DFT results

r2SCAN gives intermetallic Fe4NiAl5 (space group Pmmm) a shear modulus G of 66.1 GPa, an E-modulus of 167 GPa, a Poisson's ratio σ of 0.26, a mass density of 5.57 g cm⁻³, a modulus of hydrostatic compression of 111 GPa and a universal anisotropy index A^U of 5.6.
r2SCAN with HSE06 band edges predicts that ZrBi on Ge(111) (remark: this method failed its lab check) has an n-type barrier height of 0.59 eV and a p-type barrier height of 0.06 eV.
r2SCAN predicts that NaScO2 (space group P63/mmc) has a lowest optical phonon frequency at Γ (imaginary shown as negative) of 71.20 1/cm, an average high-frequency dielectric constant of 3.547, a mean long-wavelength refractive index of 1.883 and an extraordinary minus ordinary refractive index of -0.262.
DD-RSH-CAM predicts that a chlorine-site vacancy in K2NiF4-type rubidium tetrachlorocadmate (atomic position 4e: 0, 0, 0.16) has a transition level (1-/1+) above Ev of 5.29 eV and a transition level (1-/1+) below Ec of 1.69 eV.
optB88-vdW predicts that intermetallic Hf2NbGa2 (space group P4/mbm) (remark: doubtful: it includes the strain energy of another functional's geometry) has a formation energy from the elements of -0.4 eV/atom.
r2SCAN+U gives calcium lanthanum iron oxide (CaLa2FeO6) (space group P-1) an average volume per atom of 13 Å3/atom.
r2SCAN + spin-orbit coupling gives free holes in ytterbium cadmium germanide (YbCdGe) (space group P-62m) (remark: The undoped crystal's own electrons and holes change the coefficient by 10 μV/K or more up to 10²¹ per cm³ at 300 K, up to 10²¹ at 600 K and up to 10²¹ at 900 K, and the second set's often at heavier doping and lower temperature too. Those values, of which some even have their sign reversed, hang on the overlap, and on giving electrons and holes the same relaxation time. r2SCAN can close a real gap) a Seebeck coefficient (1e+18 cm⁻³ doping, 900 K) of -101 μV K⁻¹, a Seebeck coefficient (1e+19 cm⁻³ doping, 900 K) of -101 μV K⁻¹, a Seebeck coefficient (1e+20 cm⁻³ doping, 900 K) of -102 μV K⁻¹ and a Seebeck coefficient (1e+21 cm⁻³ doping, 900 K) of -111 μV K⁻¹.
HISS predicts that ordered HgS0.25Se0.5Te0.25 (space group P2/m) has a theoretical E_gap of 0.0 eV.
HSE06 predicts that rubidium barium rhodium fluoride (RbBaRhF6) (space group F-43m) has a theoretical E_gap of 4.6 eV.
r2SCAN with the coupling to phonons predicts that intermetallic NdRhCu (space group Imma) has a r2SCAN electronic specific heat coefficient γ, including any spin-orbit correction of 2.48 mJ/(mol K²).
r2SCAN + spin-orbit coupling gives cesium cadmium hafnium fluoride (CsCdHfF7) (space group Cmcm) a spin splitting ΔEVB of 0.00 meV, a linear spin-splitting coefficient for holes of 0.00 eV Å, a conduction-band spin splitting Δc of 0.00 meV and a k-linear conduction-band spin-splitting coefficient of 0.00 eV Å.
rVV10 predicts that Sn2Bi2STe4 (space group R3m) has a bulk elastic modulus of 32 GPa.
r2SCAN+rVV10 gives K(110)/Si-terminated RuSi(111) a W_sep of 1.29 J m⁻², a metal–substrate work of adhesion Wa (not exceeding 2σ_metal) of 0.26 J m⁻², a Young contact angle θY of 0 deg and a film–substrate separation of 2.31 Å.
r2SCAN gives intermetallic Pt2CuSn (space group P4/mmm) an interband ε2 at 3 eV of 14 and an interband ε2 at 5 eV of 7.4.
B3PW91 predicts that ordered Cs0.5Rb1.5Te (space group P-4m2) has a theoretical E_gap of 3.0 eV.
HSE06 gives Rb2AgFeF6 (space group Fm-3m) a theoretical E_gap of 3.5 eV.
r2SCAN predicts that intermetallic BaPt2Cu (space group R3m) has a (ρλ)_max (worst transport axis) of 60.6 ×10⁻¹⁶ Ω m².
r2SCAN gives silver gold fluoride (Ag5AuF8) (space group I-4) a specific heat capacity at constant volume cV (T = 298 K) of 0.362 J/g·K.
r2SCAN predicts that θ-copper dialuminide (space group I4/mcm) has a Re εr at 633 nm wavelength of -6.8 and an imaginary part of the dielectric function at 633 nm of 30.
r2SCAN gives intermetallic Co4Zn3 (space group I4/mmm) a plasma frequency of 6.58 eV, an RMS Fermi velocity of 6.30 ×10⁵ m/s, a figure of merit ρ0λ of 8.44 ×10⁻¹⁶ Ω m², a minimum unscreened plasma frequency of 5.85 eV, an ωp,max of 6.91 eV and a ρ0λ along the best axis of 6.95 ×10⁻¹⁶ Ω m².
HSE06 gives zirconium silicide (Zr5Si) (space group R32) a lowest optical phonon frequency at Γ (imaginary shown as negative) of 68.10 1/cm.
HSE06 predicts that an oxygen-site vacancy in a-Ta–O (28.6 at.% Ta and 71.4 at.% O) (remark: this method failed its lab check; a learned potential made the glass) has a standard deviation of the (+2/+1) charge transition level above the VBM across sites of 0.17 eV, a standard deviation of the (+1/0) charge transition level above the VBM across sites of 0.34 eV, a standard deviation of the (0/-1) charge transition level above the VBM across sites of 0.24 eV, a standard deviation of the (-1/-2) charge transition level above the VBM across sites of 0.32 eV, a standard deviation of the (+2/0) charge transition level above the VBM across sites of 0.23 eV and a standard deviation of the (+1/-1) charge transition level above the VBM across sites of 0.23 eV.
SevenNet-0 (machine-learned potential) gives Cs2RbMg3H9 (space group R-3m) (-1% uniaxial strain along [11-20]) a lowest optical phonon frequency at Γ (imaginary shown as negative) of 51.16 1/cm.
r2SCAN+rVV10 with HSE06 band edges predicts that F on Se's site in Mg2TeSe (space group P3m1) has a PL FWHM (300 K, hole capture, initial charge 0) of 0.64 eV.